compound	space group	theory	result
trigonal HgCd₃S₂Te₂	#156	N12	volume of the unit cell 238.0 Å³; number of atoms in the cell 8
orthorhombic CaSrBa₂P₂O	#71	optB88-vdW	volume of the unit cell 381.6 Å³; number of formula units Z 2